| crystal | space group | system | theory | result |
|---|---|---|---|---|
| wurtzite SiGe | - | +2.4% biaxial strain in the (0001) plane | DFT-r2SCAN | volume 22.2 Å³ per atom |
| orthorhombic magnesium chromate | Cmcm | - | r2SCAN+rVV10 | density 3.28 g/cm³; energy above competing phases -100 meV/atom; cohesive energy 5.14 eV/atom |